First-principles data

## Cu1 Mg1 O2 in P3m1
SevenNet-0 (machine-learned potential) results
cell volume: 95.26 Å³
number of atoms in the cell: 8

## Ga2 N1 P1 in R3m
PBE results
unit cell volume (hexagonal axes): 194.0 Å³
number of atoms in the cell: 12
volume per atom: 16.16 Å³

## Mo1 Pt2 in Immm
MEAM (force field) results
cell volume (Z = 2): 89.28 Å³

## Ag1 Al1 Co1 Ta1 in F$\bar{4}$3m
PBEsol results
unit cell volume: 233.2 Å³
number of atoms in the cell: 16
volume per atom: 14.58 Å³

## Ag4 Ba3 Mg4 Sr1 in Amm2
PBEsol results
unit-cell volume: 707.4 Å³
number of formula units Z: 2
volume per atom: 29.47 Å³

## Rb2NbCl6 in Fm-3m
r²SCAN results
unit cell volume: 1013 Å³
number of formula units Z: 4

## Cr3 Li4 O8 in C2
r²SCAN+U results
cell volume V (Z = 2): 265.5 Å³
volume per atom: 8.850 Å³

## C1 Co1 N2 in P6$_3$/mmc
SevenNet-l3i5 (machine-learned potential) results
volume of the unit cell: 79.86 Å³
number of atoms in the cell: 8
volume per atom: 9.983 Å³